DFT results

1. WVS2Se2 (P-6m2): PBE+D3(BJ) unit cell volume (6 atoms) 108.4 Å³
2. Er3CuSiS7 (P6_3): DFT (r2SCAN) unit cell volume (Z = 2) 470.6 Å³, volume per atom 19.61 Å³
3. Sr3BiSe4 (I4/mmm): r2SCAN+rVV10 conventional cell volume 480.0 Å³, number of formula units Z 2
4. Nb2MnCo5B2 (P4/mbm): DFT (r2SCAN) unit cell volume (20 atoms) 219.2 Å³, volume per atom 10.96 Å³
5. ScZrSe3 (P-6c2): DFT (PBEsol) volume of the conventional unit cell 232.1 Å³, number of atoms in the cell 10, volume per atom 23.21 Å³
6. zinc silicon nitride (P3m1): DFT (PBEsol) cell volume (Z = 1) 41.80 Å³
7. ScIn3Se6 (P3m1): r2SCAN+rVV10 cell volume 270.3 Å³, number of atoms in the cell 10
8. HfPtSe4 (C2/m): rev-vdW-DF2 unit cell volume (12 atoms) 281.9 Å³, volume per atom 23.49 Å³
9. Sr3Ca3Sc2Ir2O12 (R32): DFT (r2SCAN) unit cell volume (hexagonal axes) 858.0 Å³, number of atoms in the cell 66
10. Cu2Nb8O21 (C2/m): r2SCAN+rVV10 unit cell volume 677.7 Å³, number of formula units Z 2
11. Li4RaSb2 (R-3m): r2SCAN+rVV10 cell volume V (hexagonal axes, 21 atoms) 534.6 Å³
12. Sr3Mg3Ag8 (Immm): DFT (r2SCAN) volume of the conventional unit cell 661.4 Å³, number of formula units Z 2
13. α-tantalum metal: DFT (PBE) conventional cell volume (2 atoms) 36.35 Å³
14. Li2CdGeS2Te2 (Fmm2): DFT (r2SCAN) cell volume 825.8 Å³, number of formula units Z 4
15. Hg2TeCl3 (P21/c): r2SCAN+D4 cell volume V 679.2 Å³, number of formula units Z 4, volume per atom 28.30 Å³
16. BZO (I4/mcm): PET-OMat-S+D3(BJ) (machine-learned potential) unit cell volume (20 atoms) 298.6 Å³